Simulation summary

r2SCAN+rVV10 predicts that Li₅InS₂ (space group No. 129) has a unit cell volume of 266.7 Å³ and a number of formula units Z of 2.

vdW-DF-cx predicts that InGeTe₃ (space group No. 162) has a unit cell volume (Z = 2) of 310.1 Å³ and a volume per atom of 31.01 Å³.

PET-MAD-S 1.6 (machine-learned potential) gives In₂Ga₃As₄Bi (space group No. 119) a unit cell volume (Z = 2) of 533.4 Å³ and a volume per atom of 26.67 Å³.

r2SCAN gives ZnBeO₂ (space group No. 33) a unit cell volume (16 atoms) of 143.8 Å³.